| Formula | Space group | System | Theory | Remark | Result |
|---|---|---|---|---|---|
| CsGdTeSe | No. 186 | - | r2SCAN+rVV10 shifted to the HSE06 gap | - | refractive index at long wavelengths 2.42; electronic permittivity 5.87; refractive index at 589 nm 2.70; birefringence at long wavelengths 0.104; birefringence at 589 nm 0.243; onset of direct absorption at 1 per μm 2.50 eV |
| 3R-tungsten diselenide | - | point defect $\mathrm{Ni_{W}}$, at the chemical potential limit most favorable to the defect | r2SCAN+rVV10 with HSE06 band edges | - | formation energy with Fermi level at valence band top (charge +2) 2.58 eV; formation energy with Fermi level at valence band top (charge +1) 2.31 eV; formation energy with Fermi level at valence band top (charge 0) 2.51 eV; formation energy with Fermi level at valence band top (charge -1) 3.17 eV; formation energy with Fermi level at valence band top (charge -2) 4.22 eV; formation energy with Fermi level at valence band top (charge -3) 5.79 eV |
| Y2Pd5Au5 | C2/m | - | r2SCAN | - | volume 17.6 Å³ per atom |
| PdSn$_{4}$As$_{2}$ | No. 12 | - | HSE06 | - | calculated band gap 0.00 eV |
| LaMg$_{11}$ | No. 141 | - | r2SCAN | - | plasma frequency 3.01 eV; rms Fermi velocity 4.96 ×10⁵ m/s; resistivity times mean free path 28.8 ×10⁻¹⁶ Ω m²; lowest plasma frequency 2.94 eV; highest plasma frequency 3.14 eV; resistivity times mean free path along best axis 27.0 ×10⁻¹⁶ Ω m² |
| (0 0 1) Pt$_{8}$Te surface | No. 139 | t$_{film}$ = 5.9 Å | mBEEF | - | density of states within about 0.2 eV of the Fermi level 0.999 states/eV per atom |
| crystalline HfTa electrode on alumina, with 2 O/nm² at the interface | - | - | r2SCAN with HSE06 band edges | a learned potential made the glass; doubtful | hole barrier 4.766 eV |
| TbMn$_{6}$Ge$_{6}$ | No. 191 | - | r2SCAN | - | states at the Fermi level 0.26 per eV per atom |
| Ti$_{2}$MnSi$_{2}$ | No. 71 | - | r2SCAN | - | reflectance (450 nm) 49 %; reflectance (550 nm) 49 %; reflectance (633 nm) 48 %; reflectance (650 nm) 48 % |
| EuNi$_{4}$Sb$_{2}$ | No. 136 | - | PBEsol | - | formation energy -0.39 eV per atom |
| pyrite-type nickel disulfide | No. 205 | - | r2SCAN | - | mean on site force constant (Ni) 109 N/m; mean on site force constant (S) 177 N/m |
| Ag$_{5}$BiTe$_{6}$ | No. 12 | - | MACE-MPA-0 (machine-learned potential) | - | formation energy -0.07 eV per atom |
| Li2Ni(PO4)F | Pnma | - | r2SCAN+U | - | calculated band gap 4.11 eV |
| Sr2SnS4 | P21/m | - | r2SCAN+SOC | - | valence spin splitting 0.00 meV; valence spin splitting coefficient α 0.00 eV Å; conduction spin splitting 0.00 meV; conduction spin splitting coefficient α 0.00 eV Å |
| LaNiIrAl$_{5}$ | No. 44 | - | r2SCAN | - | unscreened plasma energy of free electrons 4.51 eV; least unscreened plasma energy over polarisations 3.78 eV; lowest plasmon 15.19 eV; plasmonic quality −ε1/ε2 at 633 nm 0.06; sunlight absorbed by an opaque piece 41 %; daylight through a 10 nm film 25 % |
| Ag$_{5}$In$_{2}$ | No. 15 | - | r2SCAN | - | resistivity times mean free path along worst axis 13.7 ×10⁻¹⁶ Ω m² |
| Pbam Ru5Si3(010) on Pm-3m BaZrO3(100) | - | - | r2SCAN+rVV10 | this method failed a lab check: work of separation | work of separation 1.84 J/m² |
| VNi$_{6}$Cu$_{2}$ | No. 189 | - | r2SCAN | - | absorption of a small sphere in water (400 to 700 nm) 12 μm²/μm³; absorption of a small sphere in water (700 to 1350 nm) 3.4 μm²/μm³ |
| NbRh$_{3}$/AlGaN$_{2}$(000-1) contact | - | - | r2SCAN with HSE06 band edges | this method failed its lab check | electron barrier 1.84 eV; hole barrier 2.34 eV |
| NiCr5S8 | P-1 | - | r2SCAN | - | elastic constant (C45) 3.2 GPa; elastic constant (C46) -0.9 GPa; elastic constant (C56) 7.5 GPa |
| Ca$_{2}$HfSe$_{4}$ | No. 139 | - | r2SCAN+SOC | - | volume 27.9 Å³ per atom |
| CeRhSn | No. 189 | 119Sn Mössbauer parameters | r2SCAN | - | isomer shift against CaSnO3 or SnO2 (Sn) 1.76 mm/s |
| PbGe3 | P-4m2 | - | r2SCAN | - | lattice constant a 4.224 Å; lattice constant c 6.074 Å; density 6.513 g/cm³; mean distance to the nearest neighbour 2.560 Å; shortest distance from Ge to its first shell of neighbours 2.515 Å; longest distance from Ge to its first shell of neighbours 2.693 Å |
| Cr$_{3}$Fe$_{3}$Si$_{2}$P | No. 189 | j: 0.6, double counting: fixed, bands: r2scan, kelvin: 600 | r2SCAN+DMFT at 600 K with J = 0.6 eV and a fixed double counting | - | magnetic ions' share of the states at the poorer edge of the gap by DMFT, taken as 0 if there is no gap or a wide band sets it 0.00 % |
| Ir$_{2}$HfSi | No. 63 | - | r2SCAN | - | shear modulus 100 GPa; Young's modulus 265 GPa |
| YAgTe$_{2}$ | No. 19 | - | HSE06 | - | calculated smallest direct gap 1.309 eV |
| SrTlO$_{2}$Br | No. 11 | - | HSE06 | - | lattice constant a 6.918 Å; lattice constant b 4.415 Å; lattice constant c 8.207 Å; density 5.371 g/cm³; mean distance to the nearest neighbour 2.294 Å; β of the conventional cell 94.81 ° |
| MnSn$_{2}$Se$_{3}$ | No. 62 | - | HSE06 | - | calculated least direct gap 0.82 eV; calculated band gap with spin-orbit coupling 0.79 eV |
| hexagonal antiperovskite Ba$_{3}$BiN | - | positive charge carriers (holes) | r2SCAN+SOC | The undoped crystal's own electrons and holes change the coefficient by 10 μV/K or more up to 10¹⁸ per cm³ at 900 K, and the second set's often at heavier doping and lower temperature too. Those values hang on the gap, and on giving electrons and holes the same relaxation time. r2SCAN usually makes a gap too narrow. HSE06 gives these bands a gap of 0.99 eV | Seebeck coefficient at 300 K (doping 1e+18 per cm³) 369 μV/K; Seebeck coefficient at 300 K (doping 1e+19 per cm³) 187 μV/K; Seebeck coefficient at 300 K (doping 1e+20 per cm³) 63 μV/K; Seebeck coefficient at 300 K (doping 1e+21 per cm³) 27 μV/K |
| Sr2PN3 | Cmce | holes | HSE06+SOC | - | highest power factor over relaxation time (300 K) 11 ×10¹⁰ W/(m K² s); highest power factor over relaxation time (600 K) 26 ×10¹⁰ W/(m K² s); highest power factor over relaxation time (900 K) 38 ×10¹⁰ W/(m K² s) |
| C$_{6}$H$_{4}$O$_{2}$N$_{2}$ | No. 2 | - | r2SCAN+rVV10 shifted to the HSE06 gap | - | calculated onset above band gap 0.09 eV; onset of direct absorption at 10 per μm 2.89 eV; direct absorption at 589 nm 0.00 per μm; efficiency of an ideal solar cell 0.5 μm thick by direct absorption 6.3 % |
| cubic gallium antimonide | - | $\mathrm{Zn_{Ga}}$-$\mathrm{V_{Sb}}$ associate | r2SCAN | the host may rearrange around Zn_Ga–v_Sb(-2); v_Sb(-1) can rearrange into a lower defect; v_Sb can rearrange into a lower defect | binding energy (positive if they attract) (Zn_Ga(-1) + v_Sb(-1) → Zn_Ga–v_Sb(-2)) 0.28 eV |